{"compound": "Ni3Si7P10", "space_group": "C2, #5", "method": "PBEsol, quasi-harmonic to first order", "average linear thermal expansion coefficient from 300 to 1000 K calculated with PBEsol [10⁻⁶/K]": 4.6, "direction-averaged linear CTE at 300 K from PBEsol [10⁻⁶/K]": 3.3, "mode-averaged Grüneisen parameter at 300 K calculated with the PBEsol functional": 0.55, "PBEsol temperature derivative of pressure at constant volume at 300 K [MPa/K]": 1.09}
{"compound": "Y3Ru", "space_group": "Pnma", "method": "PBEsol, quasi-harmonic to first order", "average linear thermal expansion coefficient from 300 to 1000 K calculated with PBEsol [10⁻⁶/K]": 9.9, "direction-averaged linear CTE at 300 K from PBEsol [10⁻⁶/K]": 9.5, "mode-averaged Grüneisen parameter at 300 K calculated with the PBEsol functional": 1.13, "PBEsol temperature derivative of pressure at constant volume at 300 K [MPa/K]": 1.81}